DFT results

formula & space group & theory & entropy of lattice vibrations at 50 K [J/(mol K)] & entropy of lattice vibrations at 100 K [J/(mol K)] & entropy of lattice vibrations at 200 K [J/(mol K)] & entropy of lattice vibrations at 298 K [J/(mol K)] & entropy of lattice vibrations at 600 K [J/(mol K)] & entropy of lattice vibrations at 1000 K [J/(mol K)] & expt. \\
\hline
rhombohedral cesium metaborate (CsBO2) & R$\bar{3}$c & r²SCAN & 21.2 & 46.4 & 80.8 & 105.2 & 158.4 & 204.0 & standard entropy = 104.4 J/(mol K) (298 K) \\
β-Y2Si2O7 & C2/m & r²SCAN & 10 & 42 & 117 & 183 & 336 & 464 & - \\
ScPtZn & Cmcm & r²SCAN & 12.3 & 39.0 & 80.7 & 108.3 & 159.3 & 197.4 & - \\
rhombohedral BaSrNF & R3m & r²SCAN & 14.8 & 47.2 & 99.2 & 134.8 & 201.6 & 252.0 & - \\
tetragonal In$_2$Se$_2$S & I4$_1$md & r²SCAN+rVV10 & 41.0 & 87.5 & 156.5 & 202.0 & 286.5 & 349.5 & - \\
stannite Cu2CdGeSe4 & I-42m & r²SCAN & 48.0 & 122.4 & 235.2 & 309.6 & 445.6 & 546.4 & - \\
tetragonal BaLa$_2$Ta$_2$N$_6$ & I4/mmm & r²SCAN & 28 & 89 & 197 & 279 & 450 & 584 & - \\
BaLaAuSe3 & Cmcm & r²SCAN+rVV10 & 54.0 & 124.2 & 216.6 & 273.6 & 376.8 & 453.0 & - \\
triclinic Ni$_2$Co$_3$O$_8$ & P$\bar{1}$ & r²SCAN+U & 5 & 29 & 103 & 181 & 365 & 521 & - \\
rhombohedral Rb$_4$MgF$_6$ & R$\bar{3}$c & r²SCAN & 48 & 132 & 270 & 365 & 549 & 686 & - \\
hexagonal Cu1 Dy3 Se7 Sn1 & P6_3 & r²SCAN & 79 & 202 & 376 & 488 & 694 & 845 & - \\
hexagonal Sr$_3$Ca$_3$As$_4$P$_2$ & P$\bar{6}$2m & r²SCAN+rVV10 & 41 & 142 & 305 & 415 & 618 & 770 & - \\